orthorhombic IrAlO4 (#65) / DFT-PBEsol / unit cell volume (12 atoms) 118.2 Å³
NaSn2 (C2/m) / DFT-r2SCAN / unit cell volume 1418 Å³ / number of atoms in the cell 48 / volume per atom 29.55 Å³